r2SCAN gives tetragonal LaRu2P2 [I4/mmm] a ħω_max of 50 meV.
HSE06 predicts that orthorhombic HgZnSTe [I212121] (+0.75% uniaxial strain along [001]) has a computed minimum direct band gap of 1.168 eV.
HSE06 predicts that tetragonal Cu2MgTiS4 [I-42m] has an optical dielectric constant of 7.09, a refractive index (RI) of 2.66, a birefringence δ of 0.234, a below-gap reflectance of 0.206 and an electronic polarizability of 25.0 Å³ per formula unit.
r2SCAN+rVV10 gives monoclinic YPuNBr3 [C2/m] an effective mass of electrons in the layer plane of 2.8 m_0, an n-type DOS effective mass of 2.1 m_0, a conduction-band effective DOS at 300 K of 7.8e+19 per cm³, an energy separation to the next conduction band of the same spin of 0.20 eV, a mh* (DOS) of 22 m_0 and an effective density of states in the valence band at 300 K of 2.6e+21 per cm³.
PBEsol gives ScZn2 [P6/mmm] an enthalpy of formation of -0.38 eV per atom.
r2SCAN+rVV10 with HSE06 band edges gives a copper germanium telluride (010) [Imm2] contact to copper aluminum oxide (01-12) [R-3m] (remark: this method failed a lab check: a barrier's change between two metals on one substrate) a Schottky barrier height for electrons of 1.95 eV and a Schottky barrier height for holes of 1.55 eV.
r2SCAN gives hexagonal Ti6Ga2As [P-62m] a width of the energy range where the principal components of Re ε differ in sign of 0.00 eV and a mean imaginary part of the interband dielectric function from 800 to 2500 nm of 34.
HSE06 gives Tl3Hg2ZnF9 [P-3m1] a computed direct band gap of 4.27 eV, a computed band gap with SOC of 4.13 eV and a computed minimum direct band gap with spin-orbit coupling of 4.16 eV.
optB86b-vdW gives sulvanite (Cu3VS4) an enthalpy of formation of -0.62 eV per atom.
PET-OMat-S (machine-learned potential) predicts that hexagonal YRuGa [P-62m] has a minimum optical phonon frequency ω_min at the Γ point (imaginary modes negative) of 61.12 cm^-1.
r2SCAN+rVV10 shifted to the HSE06 gap predicts that monoclinic K2CdNpSe4 [P2/m] has a computed absorption onset relative to the band gap of 0.37 eV, a direct optical absorption onset E_onset at 10 μm⁻¹ of 3.06 eV, a direct-transition absorption coefficient α(589 nm) of 1.1 per μm and a η_max of an ideal 0.5 μm thick solar cell (direct transitions only) of 16.2 %.
rVV10 predicts that triclinic SiAsS [P-1] (+2.4% uniaxial strain along [100], other dimensions held) (remark: without LO-TO splitting) has a top zone-centre optical mode of 499 cm^-1.